With r2SCAN+rVV10, we obtain for orthorhombic LaMgSnBi [Pmmm, #47] an elastic stiffness C11 of 100 GPa, an elastic stiffness C12 of 43.2 GPa, an elastic stiffness C13 of 39.3 GPa, an elastic stiffness C22 of 72.6 GPa, an elastic stiffness C23 of 40.9 GPa and an elastic stiffness C33 of 74.7 GPa. Calculations on hexagonal Cr4InGaC2 [P-6m2, #187] with r²SCAN yield an elastic stiffness C11 of 245 GPa, an elastic stiffness C12 of 76.4 GPa, an elastic stiffness C13 of 52.4 GPa, an elastic stiffness C33 of 239 GPa and an elastic stiffness C44 of 84.5 GPa. Calculations on C24H26N4 [P-1] with r2SCAN+rVV10 yield an elastic stiffness C45 of 0.8 GPa, an elastic stiffness C46 of -2.9 GPa and an elastic stiffness C56 of -0.7 GPa. Calculations on tetragonal Y2ScSb2 [P4/mbm, #127] with r2SCAN+rVV10 yield an elastic stiffness C11 of 126 GPa, an elastic stiffness C12 of 38.3 GPa, an elastic stiffness C13 of 47.2 GPa, an elastic stiffness C33 of 128 GPa, an elastic stiffness C44 of 53.4 GPa and an elastic stiffness C66 of 50.0 GPa.